Computed values

Compound, Symmetry, System, Functional, Shear modulus [GPa], Young's modulus [GPa]
PdPt2Hg, R-3m, no spin, r²SCAN, 42, 117
CsRb(N3)2, P4/mbm, -, r²SCAN, 7, 20
CaBeC, P63/mmc, -, r²SCAN, 84, 200
HfAs, Fm-3m, -, r²SCAN, 68, 175
MgMnAlO4, Imma, -, r2SCAN+U, 73, 193
YCo2Si, R-3m, -, GGA-PBE, 39, 104
ThSbTe, P4/nmm, -, r2SCAN+rVV10, 36, 93
ZrBeSi2, P4/nmm, -, GGA-PBE, 94, 226
Nb4ReRu3, Im-3m, -, GGA-PBE, 52.6, 147
Sc2Ga3, Fdd2, -, r²SCAN, 53, 132
NaLuS2, P-3m1, -, r²SCAN, 32, 79
NaNbO3, R3c, -, r²SCAN, 52.7, 138
BaAgSn, P63/mmc, -, r²SCAN, 12, 32
KB3CN2, Amm2, -, r²SCAN, 60, 151
TaVC2, R-3m, -, r²SCAN, 219, 527
BaTl4SnPo4, R-3m, -, r2SCAN+rVV10, 10, 27
Fe5Si3O12, R-3c, -, r2SCAN+U, 67, 177
BaMgZnP2, P-3m1, -, r²SCAN, 42, 101
MgV2N4, P-3m1, -, r2SCAN+rVV10, 70.3, 182
Cs2LiInBi2, Ibam, -, r2SCAN+rVV10, 8, 20.8
DyRu2Si2, I4/mmm, -, GGA-PBE, 79.5, 203
antiperovskite Sc3InB, Pm-3m, -, GGA-PBE, 55, 134
MnAuGa, P-62m, -, r²SCAN, 45, 118
SrZnGeH2, P3m1, -, r²SCAN, 45.3, 105
KAuTe2, P4/mbm, no spin, r2SCAN+rVV10, 11, 29
ε-TiH2, -, -, GGA-PBE, 24, 67
Ir2Si, Pnma, -, r²SCAN, 118, 312
Gd4IrAu3, Im-3m, -, r²SCAN, 32, 87
B2 YCu, -, -, r²SCAN, 37, 96
Heusler Rh2CuSn, Fm-3m, -, r²SCAN, 72, 194
OsAl2, I4/mmm, -, GGA-PBE, 142, 341
KNaBe2F6, C2/c, -, r²SCAN, 24.5, 62